Computed values

crystal  space group  system  functional  remark  surface HSE06 ionisation potential (IP) [eV]  surface electron affinity (EA) from the HSE06 hybrid functional [eV]
W₂Mo₇Se₄S₆₂ (001) surface  C2, No. 5  against: water  HSE06, as a correction to r²SCAN+rVV10  -  5.90  3.53
BaIn₂SiS₆ (112̄0) surface  P3₁, No. 144  against: water  HSE06, as a correction to r²SCAN+rVV10  from the mean of two faces 0.3 eV apart  6.48  3.14
defect chalcopyrite zinc aluminum telluride (100) surface  -  atoms: as cut  HSE06, as a correction to r²SCAN+rVV10  -  6.37  4.08